Compound, Space group, Functional, Result
iridium palladium nickel germanide (IrPdNi2Ge2), #99, HSE06, volume of the unit cell (Z = 1) 78.66 Å³
magnesium zinc phosphide (Mg3Zn3P4), #215, PBE, volume of the unit cell (10 atoms) 199.3 Å³
fcc Pd, -, SevenNet-l3i5 (machine-learned potential), volume of the unit cell (4 atoms) 61.85 Å³; volume per atom 15.46 Å³
terbium nickel antimonide (TbNi2Sb2), #129, r2SCAN, volume of the unit cell 191.8 Å³; number of atoms in the cell 10
Al2AgCuS3Te, #6, HSE06, volume of the unit cell (Z = 2) 361.8 Å³
MgPt2Ga intermetallic, #225, PBEsol, volume of the unit cell 237.5 Å³; number of formula units Z 4
NdOF, #216, r2SCAN+rVV10, volume of the unit cell (12 atoms) 176.3 Å³; volume per atom 14.69 Å³
niobium molybdenum selenide (NbMoSe4), #8, r2SCAN+rVV10, volume of the unit cell 254.3 Å³; number of formula units Z 2
titanium vanadium nitride (TiVN), #129, r2SCAN, volume of the unit cell (Z = 2) 65.87 Å³; volume per atom 10.98 Å³
Mo4BSi, #124, PET-OMAD-S (machine-learned potential), volume of the unit cell 156.5 Å³; number of formula units Z 2; volume per atom 13.05 Å³
Pd2CoAu intermetallic, #123, PBEsol, volume of the unit cell (Z = 1) 56.99 Å³
La4O4SeS, #13, PBE, volume of the unit cell (Z = 2) 409.0 Å³
FeMoO4, P2/c, r2SCAN+U, volume of the unit cell (Z = 2) 133.3 Å³
Cu4TeS3, #166, r2SCAN+rVV10, volume of the unit cell (hexagonal axes) 896.6 Å³; number of atoms in the cell 48
FeCoAl2 intermetallic, #74, r2SCAN, volume of the unit cell (Z = 4) 192.8 Å³
LuSCl, #59, PBE, volume of the unit cell (Z = 2) 178.3 Å³
yttrium hafnium nitride (Y2Hf2N3), #12, r2SCAN, volume of the unit cell 212.0 Å³; number of formula units Z 2; volume per atom 15.14 Å³
zirconium vanadium germanide (Zr2V3Ge4), #14, r2SCAN, volume of the unit cell 285.7 Å³; number of atoms in the cell 18
Ta2PtS3Se3, #156, rVV10, volume of the unit cell (9 atoms) 193.7 Å³
Mn7V8LiK16H48, #225, r2SCAN+rVV10, volume of the unit cell (320 atoms) 3805 Å³; volume per atom 11.89 Å³
ZnZr intermetallic, #129, PBEsol, volume of the unit cell 72.02 Å³; number of formula units Z 2
WC-type VN, #187, CHGNet 0.3.0 (machine-learned potential), volume of the unit cell 17.23 Å³; number of formula units Z 1
TaFeGe, Pnma, r2SCAN, volume of the unit cell (12 atoms) 174.2 Å³; volume per atom 14.52 Å³
sodium lithium gold oxide (Na8Li3Au5O8), #6, r2SCANh, volume of the unit cell 769.9 Å³; number of atoms in the cell 48